Computed values

BiF3 (101) [Pnma]/Sb2TeSe2 (0001) [R3m]; r2SCAN+rVV10 with HSE06 band edges; valence band offset of BiF3 with respect to Sb2TeSe2 -4.04 eV; conduction band offset of BiF3 with respect to Sb2TeSe2 1.22 eV
BaZrO3 (100) [Pm-3m]/Na3AgO2 (110) [Ibam]; r2SCAN+rVV10 with HSE06 band edges; valence band offset of BaZrO3 with respect to Na3AgO2 -1.47 eV; conduction band offset of BaZrO3 with respect to Na3AgO2 0.914 eV
Ca3GeO (121) [Imma]/GaAs (110) [F-43m]; r2SCAN+rVV10 with HSE06 band edges; valence band offset of Ca3GeO with respect to GaAs 0.987 eV; conduction band offset of Ca3GeO with respect to GaAs 0.291 eV
WS2 (0001) [P6_3/mmc]/Si3N4 (10-10) [P31c]; r2SCAN+rVV10 with HSE06 band edges; valence band offset of WS2 with respect to Si3N4 0.210 eV; conduction band offset of WS2 with respect to Si3N4 -4.43 eV
RbTbS2 (10-11) [R-3m]/MoTe2 (0001) [P6_3/mmc], lattice match 2; r2SCAN+rVV10 with HSE06 band edges (remark: 4f levels left out); valence band offset of RbTbS2 with respect to MoTe2 -0.560 eV; conduction band offset of RbTbS2 with respect to MoTe2 1.36 eV
CdSe (110) [F-43m]/SiO2 (100) [P4_12_12]; r2SCAN+rVV10 with HSE06 band edges; valence band offset of CdSe with respect to SiO2 3.27 eV; conduction band offset of CdSe with respect to SiO2 -2.89 eV
C2/m Al2O3(100) on C2/m AlNbO4(001); r2SCAN+rVV10 with HSE06 band edges; valence band offset of Al2O3 with respect to AlNbO4 0.126 eV; conduction band offset of Al2O3 with respect to AlNbO4 1.65 eV
P42/mnm Bi2MgO6(100) on Pbca HfO2(001); r2SCAN+rVV10 with HSE06 band edges; valence band offset of Bi2MgO6 with respect to HfO2 -0.0268 eV; conduction band offset of Bi2MgO6 with respect to HfO2 -4.97 eV
NaHoS2 (0001) [R-3m]/BaS3 (101) [P-42_1m]; r2SCAN+rVV10 with HSE06 band edges (remark: 4f levels left out); valence band offset of NaHoS2 with respect to BaS3 -0.64 eV; conduction band offset of NaHoS2 with respect to BaS3 0.02 eV
CsCl (110) [Pm-3m]/AlGaAs2 (100) [P-4m2] [zincblende (110)]; r2SCAN+rVV10 with HSE06 band edges; valence band offset of CsCl with respect to AlGaAs2 -3.89 eV; conduction band offset of CsCl with respect to AlGaAs2 0.95 eV
MoSe2 (0001) [P6_3/mmc]/InP (111)B [F-43m], lattice match 2; r2SCAN+rVV10 with HSE06 band edges; valence band offset of MoSe2 with respect to InP -0.489 eV; conduction band offset of MoSe2 with respect to InP -0.469 eV
Fm-3m ThO2(110) on R-3m CdCN2(11-20); r2SCAN+rVV10 with HSE06 band edges; valence band offset of ThO2 with respect to CdCN2 -1.53 eV; conduction band offset of ThO2 with respect to CdCN2 0.90 eV
AlInN2 (010) [Pmc2_1] [wurtzite (10-10)]/Al2O3 (01-12) [R-3c]; r2SCAN+rVV10 with HSE06 band edges; valence band offset of AlInN2 with respect to Al2O3 2.04 eV; conduction band offset of AlInN2 with respect to Al2O3 -3.64 eV
P42/ncm AuI(001) on P42/mcm AgTaF6(001); r2SCAN+rVV10 with HSE06 band edges; valence band offset of AuI with respect to AgTaF6 1.82 eV; conduction band offset of AuI with respect to AgTaF6 -1.27 eV
BAs (110) [F-43m]/PbZrO3 (100) [Pbam]; r2SCAN+rVV10 with HSE06 band edges; valence band offset of BAs with respect to PbZrO3 0.629 eV; conduction band offset of BAs with respect to PbZrO3 -1.15 eV
TaON (111) [P2_1/c]/Ag2ZnSnS4 (110) [I-42m]; r2SCAN+rVV10 with HSE06 band edges; valence band offset of TaON with respect to Ag2ZnSnS4 -0.939 eV; conduction band offset of TaON with respect to Ag2ZnSnS4 0.813 eV
MgAl2O4 (110) [Fd-3m]/SiGe (110) [F-43m]; r2SCAN+rVV10 with HSE06 band edges; valence band offset of MgAl2O4 with respect to SiGe -4.65 eV; conduction band offset of MgAl2O4 with respect to SiGe 1.61 eV
P-3m1 CaMg2Bi2(0001) on Fm-3m Xe(111); r2SCAN+rVV10 with HSE06 band edges; valence band offset of CaMg2Bi2 with respect to Xe 4.54 eV; conduction band offset of CaMg2Bi2 with respect to Xe -1.86 eV
InS (010) [Pnnm]/KYS2 (10-14) [R-3m]; r2SCAN+rVV10 with HSE06 band edges; valence band offset of InS with respect to KYS2 0.855 eV; conduction band offset of InS with respect to KYS2 -0.509 eV
InGaAs2 (100) [P-4m2] [zincblende (110)]/CuI (110) [F-43m]; HSE06 (remark: not checked against measurements); valence band offset of InGaAs2 with respect to CuI 0.20 eV; conduction band offset of InGaAs2 with respect to CuI -1.75 eV
InPS4 (100) [I-4]/InP (100) [F-43m]; r2SCAN+rVV10 with HSE06 band edges; valence band offset of InPS4 with respect to InP -1.07 eV; conduction band offset of InPS4 with respect to InP 1.01 eV
R3m MoS2(0001) on Pnma CaSc2O4(100); r2SCAN+rVV10 with HSE06 band edges; valence band offset of MoS2 with respect to CaSc2O4 0.21 eV; conduction band offset of MoS2 with respect to CaSc2O4 -3.58 eV
Na2HgO2 (001) [I4/mmm]/Cu2MgSiSe4 (110) [Pmn2_1]; r2SCAN+rVV10 with HSE06 band edges; valence band offset of Na2HgO2 with respect to Cu2MgSiSe4 -0.71 eV; conduction band offset of Na2HgO2 with respect to Cu2MgSiSe4 -0.04 eV
YCuO2 (10-10) [P6_3/mmc]/SiO2 (110) [I-42d]; r2SCAN+rVV10 with HSE06 band edges; valence band offset of YCuO2 with respect to SiO2 2.92 eV; conduction band offset of YCuO2 with respect to SiO2 -0.98 eV
AgAlS2 (101) [I-42d]/BN (0001) [P6_3/mmc]; r2SCAN+rVV10 with HSE06 band edges; valence band offset of AgAlS2 with respect to BN 0.34 eV; conduction band offset of AgAlS2 with respect to BN -1.99 eV
F-43m AlSb(110) on I-42d CuGaTe2(110), fit 3; r2SCAN+rVV10 with HSE06 band edges (remark: this method missed its lab check); valence band offset of AlSb with respect to CuGaTe2 0.05 eV; conduction band offset of AlSb with respect to CuGaTe2 0.40 eV
Fm-3m LiI(100) on P42/mnm SnO2(100); r2SCAN+rVV10 with HSE06 band edges; valence band offset of LiI with respect to SnO2 2.56 eV; conduction band offset of LiI with respect to SnO2 4.67 eV
BaWO4 (001) [I4_1/a]/LaAlO3 (110) [Pm-3m]; r2SCAN+rVV10 with HSE06 band edges; valence band offset of BaWO4 with respect to LaAlO3 -1.92 eV; conduction band offset of BaWO4 with respect to LaAlO3 -0.58 eV
I4/mmm OsAl2(001) on Ia-3 La2O3(110); r2SCAN+rVV10 with HSE06 band edges; valence band offset of OsAl2 with respect to La2O3 3.45 eV; conduction band offset of OsAl2 with respect to La2O3 -0.43 eV
SrS2 (001) [I4/mcm]/Si (100) [Fd-3m]; r2SCAN+rVV10 with HSE06 band edges; valence band offset of SrS2 with respect to Si 0.190 eV; conduction band offset of SrS2 with respect to Si 1.45 eV
BiVO4 (010) [C2/c]/MgSc2S4 (100) [Fd-3m]; r2SCAN+rVV10 with HSE06 band edges; valence band offset of BiVO4 with respect to MgSc2S4 -1.38 eV; conduction band offset of BiVO4 with respect to MgSc2S4 -0.85 eV
HoAuSn (110) [F-43m]/SnO2 (100) [P4_2/mnm]; r2SCAN+rVV10 with HSE06 band edges (remark: 4f levels left out); valence band offset of HoAuSn with respect to SnO2 3.56 eV; conduction band offset of HoAuSn with respect to SnO2 0.744 eV